With DFT-r2SCAN, we obtain for hexagonal Mn₃Ta₂Si [P6₃/mmc] an average formation energy E_f for a vacancy set of 2.93 eV. Calculations on tetragonal Al₉Ir₂La [I4₁/amd] with DFT-r2SCAN yield an average formation energy E_f for a vacancy set of 0.92 eV. Calculations on rhombohedral HfSrSb₂ [R3̄m] with r²SCAN+rVV10 yield an average formation energy E_f for a vacancy set of 2.51 eV. With DFT-r2SCAN, we obtain for tetragonal NiSmSi₃ [I4mm] an average formation energy E_f for a vacancy set of 1.17 eV.